MgLaCu2Ge2 [No. 164], in the MgLaPd2Ge2 lattice by WC -> density of states within about 0.2 eV of the Fermi level 0.407 states/eV per atom
Ba2MgWN4 [No. 59] by DFT-r2SCAN -> energy above hull 39 meV/atom, cohesive energy 5.19 eV/atom, density 6.24 g/cm³, formation energy with spin-orbit coupling -1.073 eV/atom
BiClF2 [No. 11] by r²SCAN+rVV10, harmonic -> lowest optical phonon at Γ (negative if imaginary) by r2SCAN 30 cm⁻¹, highest phonon at Γ without the LO shift by r2SCAN 383 cm⁻¹, lowest phonon among the waves that double the cell (negative if imaginary) by r2SCAN 23 cm⁻¹, most imaginary phonon (negative, or 0 if there is none) by r2SCAN 0 cm⁻¹, top of the phonon spectrum by r2SCAN 434 cm⁻¹, mean phonon frequency by r2SCAN 193 cm⁻¹
Mg4VO5 [I4/m] by r²SCAN+U+rVV10 -> density 4.02 g/cm³, energy above competing phases 11 meV/atom